r²SCAN+U gives CoCaSr3O6 (R-3c) a magnetic moment of 0.1 μB per atom.
DFT-r2SCAN predicts that Sc5CBi2Sb (P4/mmm) has a magnetic moment of 0.1 μB per atom.
DFT-PBEsol predicts that L12 Pd3Cr (Pm-3m) (remark: not the ground state) has a magnetic moment of 0.6 μB per atom.
optPBE-vdW predicts that FeBi2TiO6 (R3) has a magnetic moment of 0.4 μB per atom.